DFT results

With r2SCAN, we obtain for Zr4CoAu [P4/mcc] a principal component of the electric field gradient at the zirconium site of 7.83 ×10²¹ V/m², a Zr quadrupolar asymmetry parameter η_Q of 0.44, an absolute value of the nuclear quadrupole coupling constant of zirconium of 33.3 MHz, a frequency of the uppermost Zr NQR line of 9.65 MHz, a principal component of the electric field gradient at the cobalt site of -0.53 ×10²¹ V/m² and a Co quadrupolar asymmetry parameter η_Q of 0.00.
With r2SCAN, we obtain for orthorhombic GaY3O [Cmcm] a principal component of the electric field gradient at the gallium site of 8.11 ×10²¹ V/m², a Ga quadrupolar asymmetry parameter η_Q of 0.39, an absolute value of the nuclear quadrupole coupling constant of gallium of 33.5 MHz, a frequency of the uppermost Ga NQR line of 17.2 MHz, a principal component of the electric field gradient at the oxygen site of 1.15 ×10²¹ V/m² and an O quadrupolar asymmetry parameter η_Q of 0.17.